Computed values

## SrCeCuSeS2 (Cmcm)
DFT-HSE06 results
theoretical band gap: 2.3 eV

## Mn₂SiGe (P2₁), ε_biax = +1.6% in the (001) plane
PBEsol+DMFT results
theoretical band gap: 0.0 eV

## Ba₆SbP₅ (P31m)
DFT-HSE06 results
theoretical band gap: 1.2 eV

## Tc₃As (C2/m)
DFT-PBEsol results
theoretical band gap: 0.0 eV

## MgCdTe₂ (P3m1)
r²SCAN+rVV10 results
theoretical band gap: 1.9 eV

## K8CmO6 (R-3)
DFT-HSE06 results
theoretical band gap: 0.9 eV

## Ba₂GeO₄ (I4/mmm), keeping the Ba₂SnO₄ lattice
DFT-PBEsol results
theoretical band gap: 2.0 eV

## CuSc₅S₈ (F4̄3m)
TASK results
theoretical band gap: 1.5 eV

## Zn₃In₂O₆ (R3m), biaxially strained by +3% in the (0001) plane, cell otherwise fixed
r²SCAN0 results
theoretical band gap: 3.2 eV
experiment: unstrained Zn3In2O6 (lamellar, wurtzite-type ZnO slabs interspersed with InO3 lamella, R-3m): band gap 2.6 eV

## NH₄Al(CO₃)(OH)₂ (Pnma)
DFT-HSE06 results
theoretical band gap: 7.4 eV

## Na₂GdYO₄ (I4̄m2)
DFT-HSE06 results
theoretical band gap: 5.7 eV

## MgMnTeO₆ (P312), at a pressure of 8 GPa
DFT-r2SCAN results
remark: not the ground state
theoretical band gap: 2.1 eV

## Sr₇CaMn₅Ti₃O₂₄ (Cm)
DFT-HSE06 results
theoretical band gap: 1.8 eV

## Ag₂ZnMnO₄ (P2/m)
DFT-HSE06 results
theoretical band gap: 1.7 eV

## Zr₅S₈ (C2/m)
DFT-HSE06 results
theoretical band gap: 0.0 eV

## SrCo₁₂B₆ (R3̄m)
DFT-r2SCAN results
theoretical band gap: 0.0 eV

## Mg63Zn8SiN48 (P3)
DFT-HSE06 results
theoretical band gap: 0.7 eV

## In₃PS₃ (Pmn2₁)
DFT-HSE06 results
theoretical band gap: 1.8 eV

## AmClF2 (Cmcm)
DFT-HSE06 results
theoretical band gap: 3.2 eV

## ReB₃ (R3̄m)
BLYP results
theoretical band gap: 0.0 eV

## KSrVCl6 (P-31c)
DFT-HSE06 results
theoretical band gap: 3.1 eV

## LiCu₂F₄ (P2₁/m)
DFT-HSE06 results
theoretical band gap: 0.7 eV

## Eu₃(BO₃)₂F₃ (C2/c)
DFT-HSE06 results
theoretical band gap: 2.9 eV

## Li₂LaAlO₄ (I4̄2m)
HSE03 results
theoretical band gap: 6.3 eV